Simulation summary

Calculations on LiPaPd<sub>2</sub>As<sub>2</sub> in P-3m1, trigonal with r2SCAN meta-GGA yield a nearest-neighbour bond length d(Pd–As) of 2.53 angstrom, a nearest-neighbour bond length d(Li–Pd) of 2.67 angstrom and a nearest-neighbour bond length d(Pa–As) of 2.93 angstrom.

With r2SCAN meta-GGA, we obtain for Mn<sub>3</sub>Cr<sub>3</sub>Se<sub>8</sub> in R-3m, rhombohedral a nearest-neighbour bond length d(Mn–Se) of 2.50 angstrom and a nearest-neighbour bond length d(Cr–Se) of 2.56 angstrom.

With r2SCAN meta-GGA, we obtain for Lu<sub>11</sub>Y<sub>5</sub>O<sub>24</sub> in C2, monoclinic a nearest-neighbour bond length d(Lu–O) of 2.19 angstrom and a nearest-neighbour bond length d(Y–O) of 2.23 angstrom.

Calculations on ordered Rh<sub>2</sub>As<sub>0.8</sub>P<sub>0.2</sub> in R-3m, rhombohedral with r2SCAN meta-GGA yield a nearest-neighbour bond length d(Rh–P) of 2.33 angstrom and a nearest-neighbour bond length d(Rh–As) of 2.45 angstrom.

Calculations on La<sub>3</sub>Au<sub>4</sub>Zn<sub>2</sub> in C2/m, monoclinic with r2SCAN meta-GGA yield a nearest-neighbour bond length d(Au–Zn) of 2.60 angstrom and a nearest-neighbour bond length d(La–Au) of 3.20 angstrom.

With r2SCAN meta-GGA, we obtain for LaNi<sub>2</sub>SbP in P4/nmm, tetragonal a nearest-neighbour bond length d(Ni–P) of 2.32 angstrom, a nearest-neighbour bond length d(Ni–Sb) of 2.52 angstrom and a nearest-neighbour bond length d(La–P) of 3.10 angstrom.

With r2SCAN meta-GGA, we obtain for Fe<sub>2</sub>Pt<sub>3</sub> in Fdd2, orthorhombic a nearest-neighbour bond length d(Fe–Pt) of 2.56 angstrom.

With r2SCAN meta-GGA, we obtain for CeRh<sub>6</sub>Si<sub>4</sub> in P-6m2, hexagonal a nearest-neighbour bond length d(Rh–Si) of 2.40 angstrom and a nearest-neighbour bond length d(Ce–Rh) of 3.06 angstrom.

Calculations on FrTbTe<sub>2</sub> in R-3m, rhombohedral with r²SCAN+rVV10 yield a nearest-neighbour bond length d(Tb–Te) of 3.11 angstrom and a nearest-neighbour bond length d(Fr–Te) of 3.84 angstrom.

Calculations on Sr<sub>5</sub>Np<sub>5</sub>O<sub>19</sub> in P1, triclinic with r²SCAN+U yield a nearest-neighbour bond length d(Np–O) of 1.95 angstrom and a nearest-neighbour bond length d(Sr–O) of 2.46 angstrom.

With r²SCAN+rVV10, we obtain for Sr<sub>4</sub>ZnN in C2/m, monoclinic a nearest-neighbour bond length d(Sr–N) of 2.46 angstrom and a distance between nearest zinc atoms of 2.99 angstrom.

With r²SCAN+U, we obtain for iseite (Mn<sub>2</sub>Mo<sub>3</sub>O<sub>8</sub>) a nearest-neighbour bond length d(Mo–O) of 1.96 angstrom and a nearest-neighbour bond length d(Mn–O) of 2.03 angstrom.

Calculations on Ba<sub>2</sub>Pt<sub>6</sub>GaP in R-3m, rhombohedral with r2SCAN meta-GGA yield a nearest-neighbour bond length d(Pt–P) of 2.36 angstrom, a nearest-neighbour bond length d(Pt–Ga) of 2.54 angstrom and a nearest-neighbour bond length d(Ba–Pt) of 3.36 angstrom.

Calculations on Li<sub>6</sub>MnSe<sub>4</sub> in P6<sub>3</sub>mc, hexagonal with r2SCAN meta-GGA yield a nearest-neighbour bond length d(Mn–Se) of 2.48 angstrom and a nearest-neighbour bond length d(Li–Se) of 2.54 angstrom.

With r2SCAN meta-GGA, we obtain for EuCrO4 in I41/amd a nearest-neighbour bond length d(Cr–O) of 1.67 angstrom and a nearest-neighbour bond length d(Eu–O) of 2.42 angstrom.

With r2SCAN meta-GGA, we obtain for YPtGa<sub>4</sub> in P-1, triclinic a nearest-neighbour bond length d(Pt–Ga) of 2.48 angstrom, a distance between nearest gallium atoms of 2.52 angstrom and a nearest-neighbour bond length d(Y–Ga) of 2.93 angstrom.

Calculations on LaPmBr<sub>5</sub> in P2<sub>1</sub>/m, monoclinic with r²SCAN+rVV10 yield a nearest-neighbour bond length d(Pm–Br) of 2.95 angstrom and a nearest-neighbour bond length d(La–Br) of 3.04 angstrom.

Calculations on IrHBr<sub>4</sub> in C2/c, monoclinic with r²SCAN+rVV10 yield a nearest-neighbour bond length d(H–Br) of 1.71 angstrom and a nearest-neighbour bond length d(Ir–Br) of 2.49 angstrom.

With r²SCAN+rVV10, we obtain for KYCuBr<sub>6</sub> in C2, monoclinic a nearest-neighbour bond length d(Cu–Br) of 2.44 angstrom, a nearest-neighbour bond length d(Y–Br) of 2.71 angstrom and a nearest-neighbour bond length d(K–Br) of 3.24 angstrom.

Calculations on Ca<sub>6</sub>CuAg<sub>2</sub> in Immm, orthorhombic with r2SCAN meta-GGA yield a distance between nearest silver atoms of 2.76 angstrom, a nearest-neighbour bond length d(Ca–Ag) of 3.00 angstrom and a nearest-neighbour bond length d(Ca–Cu) of 3.24 angstrom.

With r²SCAN+rVV10, we obtain for FeSbO<sub>2</sub>At in P2<sub>1</sub>/m, monoclinic a nearest-neighbour bond length d(Fe–O) of 2.00 angstrom, a nearest-neighbour bond length d(Sb–O) of 2.00 angstrom and a nearest-neighbour bond length d(Fe–At) of 2.65 angstrom.

With r2SCAN meta-GGA, we obtain for RbKNaH<sub>3</sub> in P2<sub>1</sub>/m, monoclinic a nearest-neighbour bond length d(Na–H) of 2.31 angstrom, a nearest-neighbour bond length d(K–H) of 2.77 angstrom and a nearest-neighbour bond length d(Rb–H) of 2.93 angstrom.

Calculations on CaScPu2O8 in P2 with r²SCAN+U yield a nearest-neighbour bond length d(Pu–O) of 1.97 angstrom, a nearest-neighbour bond length d(Sc–O) of 2.12 angstrom and a nearest-neighbour bond length d(Ca–O) of 2.26 angstrom.

Calculations on CsAl<sub>3</sub>S<sub>5</sub> in P2<sub>1</sub>/c, monoclinic with r²SCAN+rVV10 yield a nearest-neighbour bond length d(Al–S) of 2.19 angstrom and a nearest-neighbour bond length d(Cs–S) of 3.58 angstrom.

Calculations on Cs2RuI2F4 in C2/m with r²SCAN+rVV10 yield a nearest-neighbour bond length d(Ru–F) of 1.93 angstrom, a nearest-neighbour bond length d(Ru–I) of 2.70 angstrom and a nearest-neighbour bond length d(Cs–F) of 3.02 angstrom.

Calculations on LaY<sub>2</sub>MgN in P4/mmm, tetragonal with r2SCAN meta-GGA yield a nearest-neighbour bond length d(Y–N) of 2.44 angstrom, a nearest-neighbour bond length d(La–N) of 2.59 angstrom and a nearest-neighbour bond length d(La–Mg) of 3.46 angstrom.

With r²SCAN+rVV10, we obtain for ordered AuBr<sub>1.5</sub>Cl<sub>0.5</sub> in P-1, triclinic a nearest-neighbour bond length d(Au–Cl) of 2.29 angstrom and a nearest-neighbour bond length d(Au–Br) of 2.40 angstrom.

Calculations on CoCu<sub>2</sub>Al<sub>7</sub> in P4/mnc, tetragonal with r2SCAN meta-GGA yield a nearest-neighbour bond length d(Co–Al) of 2.43 angstrom and a nearest-neighbour bond length d(Cu–Al) of 2.51 angstrom.

With r2SCAN meta-GGA, we obtain for Ti2AlB6 in P6/mmm a distance between nearest boron atoms of 1.73 angstrom, a nearest-neighbour bond length d(Al–B) of 2.37 angstrom and a nearest-neighbour bond length d(Ti–B) of 2.37 angstrom.

With r²SCAN+rVV10, we obtain for ScTe<sub>2</sub> in Immm, orthorhombic a nearest-neighbour bond length d(Sc–Te) of 2.88 angstrom and a distance between nearest tellurium atoms of 2.94 angstrom.

Calculations on Cu$_4$Se$_6$Tl$_3$U in P2$_1$/c, no. 14 with r2SCAN meta-GGA yield a nearest-neighbour bond length d(Cu–Se) of 2.43 angstrom, a nearest-neighbour bond length d(U–Se) of 2.75 angstrom and a nearest-neighbour bond length d(Tl–Se) of 3.03 angstrom.

With r2SCAN meta-GGA, we obtain for La<sub>2</sub>Co<sub>4</sub>AlGe<sub>3</sub> in P-4m2, tetragonal a nearest-neighbour bond length d(Co–Ge) of 2.43 angstrom, a nearest-neighbour bond length d(Co–Al) of 2.45 angstrom and a nearest-neighbour bond length d(La–Co) of 3.16 angstrom.